Simulation summary

- MgMnSi (space group P4/nmm, No. 129): DFT (LDA) (remark: other calculations of this phase find no net moment) total magnetic moment 1.84 μB per formula unit